Simulation summary

Compound & Space group & Theory & Result \\
\hline
orthorhombic P$_{2}$Si & Pnma & DD-RSH-CAM & computed excess of the least direct gap over the band gap by DD-RSH-CAM 0.00 eV \\
CoF$_{3}$Na & R3c & r2SCAN+U & computed least direct gap 3.95 eV \\
CGd$_{2}$La$_{4}$Pb$_{2}$ & I4/mmm & GGA-PBEsol & formation energy -0.44 eV/atom \\
I$_{3}$SrTl & R-3 & r2SCAN+rVV10 & density 4.78 g/cm³; energy above competing phases 49 meV/atom; cohesive energy 3.15 eV/atom \\